## triclinic C20H14N2O2 (P-1, No. 2), O-site vacancy, 2i site at (0.4, 0.92, 0.67), in equilibrium with the host's decomposition products
r²SCAN+rVV10 with HSE06 band edges results
remark: Its formation energy is below zero at every Fermi level, so either the crystal takes up this defect in bulk, or a competing phase that would limit it isn't listed
energy of formation for net charge 0 with the electron chemical potential at the VBM: -0.29 eV

## hexagonal Lu5Si3C (P6_3/mcm, No. 193)
DFT-r2SCAN results
average Bader volume of Lu: 15.1 Å3
average Bader volume of Si: 29.7 Å3
average Bader volume of C: 16.0 Å3

## RbGeVTe3 (P21/m)
r²SCAN+rVV10 results
calculated direct band gap: 0.43 eV
calculated Eg (with SOC): 0.22 eV

## rhombohedral Ca2NiAl3 (R-3m, No. 166)
DFT-r2SCAN results
ε2^inter(0.5 eV): 56
ε2^inter(0.75 eV): 33
ε2^inter(1 eV): 38
ε2^inter(1.25 eV): 25
ε2^inter(1.5 eV): 22
ε2^inter(2 eV): 17

## orthorhombic LaCuP2 (Fmm2, No. 42)
DFT-r2SCAN results
average Bader volume of La: 20.6 Å3
average Bader volume of Cu: 12.1 Å3
average Bader volume of P: 21.9 Å3

## orthorhombic Y3UO7 (Cmcm, No. 63)
r²SCAN+U results
volume per atom: 14.1 Å3/atom

## tetragonal MgCdSi2P4 (I-4, No. 82), Si on the Mg site
r²SCAN with HSE06 band edges results
double donor level (+/2+) above Ev: 1.25 eV
double donor level (+/2+) below Ec: 0.86 eV
donor level (0/+) above Ev: 1.63 eV
donor level (0/+) below Ec: 0.48 eV

## orthorhombic ScSnSe3 (Cmc2_1, No. 36), holes in the valence band
r²SCAN + SOC results
remark: The undoped crystal's own electrons and holes change the coefficient by 10 μV/K or more up to 10²¹ per cm³ at 300 K, up to 10²¹ at 600 K and up to 10²¹ at 900 K, and the second set's often at heavier doping and lower temperature too. Those values, of which some even have their sign reversed, hang on the overlap, and on giving electrons and holes the same relaxation time. r2SCAN can close a real gap. HSE06 gives these bands no gap
thermopower S with 1e+18 carriers/cm³ at 900 K: 1 uV/K
thermopower S with 1e+19 carriers/cm³ at 900 K: 1 uV/K
thermopower S with 1e+20 carriers/cm³ at 900 K: 1 uV/K
thermopower S with 1e+21 carriers/cm³ at 900 K: -5 uV/K

## BaAgNiF6 (C2), (010) surface, ending in Ag over 2 F and, on the other side, ending in BaF2 over NiF2
r²SCAN+U results
average surface energy: 0.58 J/m2
isotropic part of the mean tensile surface stress: 0.2 N/m

## Na4Ce3SnS8 (R-3m)
DFT-r2SCAN results
Fermi-level density of states g(EF) in the presence of SOC: 0.95 per eV per atom

## RaZn(CO3)F2 (P63/m)
DFT-r2SCAN results
heat of formation: -2.55 eV atom⁻¹

## triclinic Mg2InWO6 (P1, No. 1)
DFT-HSE06 results
maximum absolute local magnetic moment on W (atomic-sphere integration): 0.40 μ_B

## orthorhombic Rb4P3 (Cmcm, No. 63)
r²SCAN+rVV10 results
bulk modulus: 19 GPa

## orthorhombic Ba3Te2Se (Immm, No. 71), holes in the valence band
HSE06 + SOC results
thermopower S with 1e+18 carriers/cm³ at 300 K: 452 uV/K
thermopower S with 1e+19 carriers/cm³ at 300 K: 266 uV/K
thermopower S with 1e+20 carriers/cm³ at 300 K: 124 uV/K
thermopower S with 1e+21 carriers/cm³ at 300 K: 47 uV/K

## tetragonal Fr2RbBiH5F (I4mm, No. 107)
PET-MAD-S 1.6 (machine-learned potential) results
highest Γ-point phonon frequency of the simulation cell: 1466 cm^-1

## TlBa2CuO5 (Tl-1201)
DFT-HSE06 results
calculated bandgap Eg for a single spin orientation: 0.72 eV